| compound | space group | theory | result |
|---|---|---|---|
| rock-salt scandium bismuthide | Fm3̄m, no. 225 | PET-OMAD-S (machine-learned potential) | unit-cell volume 209.2 Å³; number of formula units Z 4; volume per atom 26.15 Å³ |
| tetragonal Au₅Ga₄ | I4/m, no. 87 | r²SCAN | unit cell volume 368.8 Å³; number of atoms in the cell 18; volume per atom 20.49 Å³ |
| monoclinic PbSe₂Te₂Zn₃ | Pm, no. 6 | LDA | cell volume 427.4 Å³; number of atoms in the cell 16 |
| hexagonal AsIn₂P | P6̄m2, no. 187 | PET-MAD-S 1.6 (machine-learned potential) | cell volume V (4 atoms) 88.82 Å³; volume per atom 22.20 Å³ |
| trigonal Ga₄Se₃Te | P3m1, no. 156 | PBE+D3(BJ) | unit cell volume 206.9 Å³; number of formula units Z 1; volume per atom 25.87 Å³ |
| monoclinic Mg₈Ru | C2/m, no. 12 | r²SCAN | volume of the unit cell 357.8 Å³; number of atoms in the cell 18; volume per atom 19.88 Å³ |
| LuWN3 | Pnma | r²SCAN | unit cell volume (20 atoms) 229.2 Å³ |
| KNaRb2Se2 | P4mm | SevenNet-l3i5 (machine-learned potential) | volume of the unit cell (6 atoms) 222.1 Å³; volume per atom 37.02 Å³ |
| HfTiWC2 | R3m | PBEsol | cell volume (hexagonal axes, 15 atoms) 184.3 Å³; volume per atom 12.29 Å³ |
| monoclinic AlN₄ScY₂ | Cm, no. 8 | PBE | volume of the unit cell 203.1 Å³; number of formula units Z 2 |
| tetragonal AlGaNP | P4̄m2, no. 115 | PBEsol | cell volume (Z = 2) 120.5 Å³ |
| monoclinic Ga₃In₂Zn₂ | C2/m, no. 12 | r²SCAN | unit cell volume 272.7 Å³; number of atoms in the cell 14 |
| Al | Fm-3m | PBEsol | cell volume V (4 atoms) 64.66 Å³ |
| rhombohedral LiO₆PbScSn | R3, no. 146 | r²SCAN | cell volume (hexagonal axes, 30 atoms) 362.1 Å³ |
| monoclinic AlInSe₂ | C2/c, no. 15 | PBEsol | unit cell volume 400.3 Å³; number of formula units Z 4 |
| monoclinic La₂NiPdZn | Cm, no. 8 | HSE12 | volume of the unit cell (Z = 2) 219.7 Å³ |
| orthorhombic Ac₂O₇Zr₂ | Imma, no. 74 | HSE06 | unit cell volume 661.3 Å³; number of atoms in the cell 44 |
| triclinic C₂₂H₂₄La₂O₁₆ | P1̄, no. 2 | r2SCAN+rVV10 | unit cell volume 658.6 Å³; number of atoms in the cell 64 |
| trigonal Ca₂O₃Y | P3̄m1, no. 164 | r²SCAN | volume of the unit cell (6 atoms) 82.33 Å³ |
| orthorhombic C₂CaO₆Sr | Pmc2₁, no. 26 | r²SCAN | volume of the conventional unit cell 247.6 Å³; number of formula units Z 2 |
| cubic cesium silver bismuth bromide | - | PET-MAD-S 1.6 (machine-learned potential) | unit cell volume (40 atoms) 1456 Å³ |
| rhombohedral PdSe₂Sn | R3̄m, no. 166 | BLYP | unit cell volume (hexagonal axes) 286.3 Å³; number of formula units Z 3 |
| ScGaAl6N8 | Pm | PET-OMAD-S (machine-learned potential) | cell volume (16 atoms) 176.3 Å³ |
| tetragonal Br₂Cd₂Cl₄CsK | I4/mmm, no. 139 | PET-OMat-S (machine-learned potential) | conventional cell volume 629.2 Å³; number of formula units Z 2 |